First-principles data

We ran rev-vdW-DF2 on Ge3Si5 [P-4m2] (+3.6% biaxial strain in the (110) plane, other dimensions held) and found that its energy relative to the unstrained cell is 29.80 meV/atom and its mean in-plane stress, positive in tension is 5.701 GPa. We ran PET-MAD-S 1.6 (machine-learned potential) on Zr3N2 [R-3m] (-1.2% uniaxial strain along [1-100]) and found that its energy relative to the unstrained cell is -0.570 meV/atom and its uniaxial stress, positive in tension is -0.879 GPa. We ran MACE-MPA-0 (machine-learned potential) on RbCd4P2As [R-3m] (+1.5% biaxial strain in the (0001) plane, other dimensions held) and found that its energy relative to the unstrained cell is 3.777 meV/atom and its mean in-plane stress, positive in tension is 1.450 GPa. When CaSnTe2 [P4/mmm] (-3% biaxial strain in the (001) plane) is calculated with PET-OMat-S (machine-learned potential), the energy relative to the unstrained cell is 21.12 meV/atom and the mean in-plane stress, positive in tension is -3.701 GPa. When MgCdS2 [R3m] (+1.5% biaxial strain in the (0001) plane, other dimensions held) is calculated with mBEEF, the energy relative to the unstrained cell is 3.917 meV/atom and the mean in-plane stress, positive in tension is 1.979 GPa. When CsRbTe [P4/nmm] (-3% biaxial strain in the (001) plane) is calculated with DFT-r2SCAN, the energy relative to the unstrained cell is 6.156 meV/atom and the mean in-plane stress, positive in tension is -0.597 GPa. We ran EAM (force field) on FePd4Ni4 [I4/mmm] (+1.5% biaxial strain in the (110) plane) and found that its energy relative to the unstrained cell is 1.997 meV/atom and its mean in-plane stress, positive in tension is 1.591 GPa. We ran r2SCAN+rVV10 on t-Se (+4.5% biaxial strain in the (0001) plane) and found that its energy relative to the unstrained cell is 5.448 meV/atom and its mean in-plane stress, positive in tension is 0.757 GPa. When GdAgOSe [P4/nmm] (+3% biaxial strain in the (001) plane) is calculated with PET-OMat-S+D3(BJ) (machine-learned potential), the energy relative to the unstrained cell is 14.39 meV/atom and the mean in-plane stress, positive in tension is 3.835 GPa. When UOsGa5 [P4/mmm] (+3% biaxial strain in the (100) plane, other dimensions held) is calculated with CHGNet 0.3.0 (machine-learned potential), the energy relative to the unstrained cell is 17.43 meV/atom and the mean in-plane stress, positive in tension is 4.908 GPa. We ran DFT-r2SCAN on BeZn3S4 [R3m] (+2.4% uniaxial strain along [1-100], other dimensions held) and found that its energy relative to the unstrained cell is 4.426 meV/atom and its uniaxial stress, positive in tension is 3.162 GPa. When Mo6Al7 [R-3m] (+2% uniaxial strain along [0001]) is calculated with EAM (force field) (remark: doubtful: it relaxed to a cell whose proportions differ from the given one's by over 8%), the energy relative to the unstrained cell is 4.193 meV/atom and the uniaxial stress, positive in tension is 4.184 GPa. We ran PET-MAD-S 1.6 (machine-learned potential) on GaTaO4 [Cmmm] (+2% uniaxial strain along [100]) and found that its energy relative to the unstrained cell is 7.009 meV/atom and its uniaxial stress, positive in tension is 10.22 GPa. When CaTiPb2O6 [P4mm] (+0.75% biaxial strain in the (001) plane) is calculated with PET-OMat-S (machine-learned potential) (remark: doubtful: it relaxed to a cell whose proportions differ from the given one's by over 8%), the energy relative to the unstrained cell is 0.729 meV/atom and the mean in-plane stress, positive in tension is 1.006 GPa. When cubic TiS2 (+3.38% shear strain between [001] and [110]) is calculated with AM05, the energy relative to the unstrained cell is 2.625 meV/atom and the shear stress is 1.319 GPa. We ran rVV10 on Hf4TiS6Se4 [P3m1] (-0.5% uniaxial strain along [1-100]) and found that its energy relative to the unstrained cell is 0.182 meV/atom and its uniaxial stress, positive in tension is -0.629 GPa. We ran GFN1-xTB (tight binding) on Al4PAs3 [Pmm2] (-4.5% uniaxial strain along [001], other dimensions held) and found that its energy relative to the unstrained cell is 13.22 meV/atom and its uniaxial stress, positive in tension is -4.435 GPa. We ran DFT-PBEsol on AgC2N3 [Pnma] (+2.4% biaxial strain in the (100) plane, other dimensions held) and found that its energy relative to the unstrained cell is 0.229 meV/atom and its mean in-plane stress, positive in tension is 0.343 GPa. When YFe2Ge2 [I4/mmm] (+1.5% biaxial strain in the (001) plane) is calculated with MACE-MPA-0 (machine-learned potential), the energy relative to the unstrained cell is 1.535 meV/atom and the mean in-plane stress, positive in tension is 0.930 GPa. We ran PET-OMat-S (machine-learned potential) on AgAl2S4 [P-42m] (+1% biaxial strain in the (001) plane) and found that its energy relative to the unstrained cell is 1.016 meV/atom and its mean in-plane stress, positive in tension is 0.723 GPa. We ran DFT-r2SCAN on zinc-blende CdTe (+1% uniaxial strain along [111], other dimensions held) and found that its energy relative to the unstrained cell is 0.526 meV/atom and its uniaxial stress, positive in tension is 0.672 GPa. We ran DFT-PBEsol on In4GaP2Sb3 [R3m] (+1.6% biaxial strain in the (0001) plane) and found that its energy relative to the unstrained cell is 4.858 meV/atom and its mean in-plane stress, positive in tension is 1.598 GPa. When Co3Ni7 [Amm2] (+2% uniaxial strain along [100]) is calculated with PET-OMat-S (machine-learned potential), the energy relative to the unstrained cell is 2.156 meV/atom and the uniaxial stress, positive in tension is 3.274 GPa. We ran GFN1-xTB (tight binding) on rock-salt InAs (+2% biaxial strain in the (001) plane, other dimensions held) and found that its energy relative to the unstrained cell is 13.43 meV/atom and its mean in-plane stress, positive in tension is 5.068 GPa.